Computed values

Crystal, Space group, Method, Result
BaMgSi, "Pnma, orthorhombic", "r2SCAN, harmonic", "upper bound over lower bound of the lowest forbidden phonon frequency range (DFT-r2SCAN, 1 if there is none) 1.31; upper limit of the r2SCAN phonon spectrum 274 1/cm; r2SCAN wavenumber of the lowest Γ-point optical phonon (negative when imaginary) 61 1/cm; r2SCAN Ba-projected mean phonon frequency ⟨ω⟩ 80 1/cm; RMS displacement of Ba along one axis at 298 K (r2SCAN) 0.114 angstrom; RMS displacement of Ba along one axis at 0 K (r2SCAN) 0.0421 angstrom"
YbNiH3, Pm-3m, "r2SCAN, harmonic", "upper bound over lower bound of the lowest forbidden phonon frequency range (DFT-r2SCAN, 1 if there is none) 3.13; upper limit of the r2SCAN phonon spectrum 1305 1/cm; r2SCAN wavenumber of the lowest Γ-point optical phonon (negative when imaginary) 137 1/cm; r2SCAN mean phonon frequency ⟨ω⟩ of the H sublattice 927 1/cm"
YbNiIn4, Cmcm, "r2SCAN, harmonic", "upper bound over lower bound of the lowest forbidden phonon frequency range (DFT-r2SCAN, 1 if there is none) 1.11; upper limit of the r2SCAN phonon spectrum 216 1/cm; r2SCAN wavenumber of the lowest Γ-point optical phonon (negative when imaginary) 45 1/cm; r2SCAN Ni-projected mean phonon frequency ⟨ω⟩ 165 1/cm; RMS displacement of Ni along one axis at 298 K (r2SCAN) 0.096 angstrom; RMS displacement of Ni along one axis at 0 K (r2SCAN) 0.0455 angstrom"